DFT results

- beta-SrCN2, at p = 8 GPa: PBEsol electron effective mass 0.56 m_e
- WRe2N (P-3m1): r2SCAN enthalpy of formation -0.13 eV per atom